First-principles data

tetragonal La2CaSr (space group P4mm, #99)
functional: r²SCAN
net magnetisation per formula unit: 0.00 μB

tetragonal silver tungsten sulfide (space group I-42m, #121)
functional: HSE06
total magnetic moment: 0.00 μB per formula unit

In2VCS (space group P-6m2)
functional: BLYP
remark: another spin order may be lower
magnetic moment per formula unit: 0.93 μB

rhombohedral KAsS2 (space group R-3, #148)
functional: r²SCAN+rVV10
total spin moment: 0.00 μB per formula unit

Ga2HfSe4 (space group P3m1)
functional: HSE06
net moment: 0.00 μB/formula unit

orthorhombic ZnCuTiZr (space group Pma2, #28)
functional: r²SCAN
magnetic moment: 1.09 μB/formula unit

Mn2SSe (space group P3m1)
functional: vdW-DF2
remark: not the ground state
net magnetic moment: 9.85 μB per formula unit

orthorhombic HgBa2As2 (space group Ibam, #72)
functional: r²SCAN+rVV10
total magnetic moment: 0.00 μB/formula unit

monoclinic MnGeSe4 (space group C2/m, #12)
functional: HSE06
remark: another spin order may be lower
total magnetic moment: 2.88 μB per formula unit

Fe4Ga (space group I4/m)
functional: r²SCAN
magnetic moment per formula unit: 10.4 μB

U3Si (space group I4/mcm)
functional: HSEsol
remark: in its own antiferromagnetic order
total magnetic moment per formula unit: 0.00 μB

triclinic Al8Cd8Sb7AsTe8 (space group P1, #1)
functional: HSEsol
magnetic moment per formula unit: 0.00 μB

tetragonal Fe2YSi2 (space group I4/mmm, #139)
functional: r²SCAN+rVV10
net magnetisation per formula unit: 5.0 μB

hexagonal Re5Ce12C15 (space group P-62m, #189)
functional: r²SCAN
magnetic moment per formula unit: 10.48 μB

monoclinic MnSi31B16P16 (space group C2, #5)
functional: r²SCAN
remark: the magnetic order is undecided
net magnetisation per formula unit: 3.00 μB

URuGa5 (space group P4/mmm)
functional: r²SCAN
net magnetic moment: 0.00 μB/formula unit

tetragonal potassium hexafluorotantalate (space group P4_2/mcm, #132)
functional: r²SCAN
magnetic moment: 0.00 μB/formula unit

triclinic Co2CuRb4O7 (space group P-1, #2)
functional: r²SCAN+U
total spin moment: 0.00 μB/formula unit

cubic PdNiRb2Cl6 (space group Fm-3m, #225)
functional: r²SCAN+rVV10
total spin moment: 0.00 μB/formula unit

BaVGe2O7 (space group Cmcm)
functional: r²SCAN
remark: another spin order may be lower
total magnetic moment: 1.00 μB per formula unit

hexagonal Co2La (space group P6/mmm, #191)
functional: HISS
remark: doubtful: the cells may be in different spin or electronic states, so their differences needn't come from the stated change; other calculations of this phase find no net moment
net magnetisation per formula unit: 2.36 μB

cubic Zn4CaSe5 (space group P2_13, #198)
functional: r²SCAN+rVV10
magnetic moment: 0.00 μB per formula unit

YPt3Ge (space group P4mm)
functional: r²SCAN
total spin moment per formula unit: 0.00 μB

Rb2NaOsO6 (space group Imm2)
functional: r²SCAN
magnetic moment: 0.00 μB per formula unit